SrScZrPt2 (space group I-4m2) by r²SCAN -> mean atomic volume 23.6 Å3/atom
BaAu₂In₂ intermetallic (space group I4/mmm, tetragonal) by r²SCAN -> In quadrupolar coupling magnitude 78.7 MHz, position of the highest-frequency peak in the indium NQR spectrum 13.1 MHz